First-principles data

Q: What does r2SCAN give for Ca2IrZn7 (P-4m2, no. 115)?
A: The width of hyperbolic range is 0.00 eV and the mean interband ε2 from 800 to 2500 nm is 50.

Q: What does r2SCAN give for Cu2LaNiZn (Imm2, no. 44)?
A: The width of hyperbolic range is 0.00 eV and the mean interband ε2 from 800 to 2500 nm is 45.